Calculated properties

Formula & Space group & Functional & Unit cell volume [Å³] & Number of formula units Z \\
\hline
CuCdGaS$_3$ & Cm & r2SCAN & 247.9 & 2 \\